DFT results

| Crystal | Symmetry | System | Method | Remark | Total magnetic moment per atom [μB per atom] |
|---|---|---|---|---|---|
| tetragonal Ga<sub>2</sub>CoSe<sub>4</sub> | I-42m | +1.5% biaxial strain in (001), no Poisson relaxation | r²SCAN+rVV10 | - | 0.0 |
| hexagonal Ru<sub>2</sub>B<sub>3</sub> | P6<sub>3</sub>/mmc | - | r2SCAN meta-GGA | - | 0.0 |
| monoclinic YEuF<sub>5</sub> | C2/c | - | r2SCAN meta-GGA | - | 1.0 |
| monoclinic AgSrBa<sub>3</sub> | Cm | - | r2SCAN meta-GGA | - | 0.1 |
| Fe4Pt5 | I4/mmm | (110) surface, 17.0 Å film | r2SCAN meta-GGA | - | 1.7 |
| rhombohedral Al<sub>6</sub>Ca<sub>3</sub>SrO<sub>12</sub> | R3m | - | r2SCAN meta-GGA | - | 0.0 |
| rhombohedral AlZnSr<sub>2</sub> | R3m | - | r²SCAN+rVV10 | - | 0.0 |
| orthorhombic VSi<sub>2</sub>O<sub>6</sub> | Pbca | - | r²SCAN+U | - | 0.1 |
| tetragonal IrFe<sub>3</sub> | P4/mmm | +3.6% biaxial strain in (001), no Poisson relaxation | DFT (PBEsol) | - | 2.3 |
| monoclinic ReAg<sub>3</sub>Br<sub>6</sub>Cl<sub>2</sub> | C2/m | - | r²SCAN+rVV10 | - | 0.2 |
| monoclinic V<sub>3</sub>Mg<sub>2</sub>O<sub>8</sub> (100) surface | C2/m | thickness t = 9.8 Å | r2SCAN meta-GGA | - | 0.2 |
| tetragonal Cu<sub>3</sub>Pd<sub>4</sub>Si | I4/mmm | - | r2SCAN meta-GGA | - | 0.0 |
| B-Nb<sub>2</sub>O<sub>5</sub> | - | - | r²SCANh | - | 0.0 |
| cubic PtYSb | F-43m | - | revTPSS | - | 0.0 |
| monoclinic W<sub>11</sub>Sc<sub>9</sub>Ge<sub>4</sub>Si<sub>12</sub> | Pm | - | r2SCAN meta-GGA | - | 0.0 |
| trigonal Zn<sub>2</sub>Ni<sub>2</sub>CoP<sub>2</sub>S<sub>2</sub> | P3m1 | - | r²SCAN+rVV10 | the magnetic order is undecided | 0.0 |